Calculated properties

r2SCAN+rVV10 gives CaSbSe2F (P4/nmm) a Q_LSP (−ε′/ε″) at 633 nm of 0.39, a solar absorptance at zero transmittance of 49 %, a spectral width of the hyperbolic regime of 0.40 eV and an average interband ε₂ between 800 and 2500 nm of 33.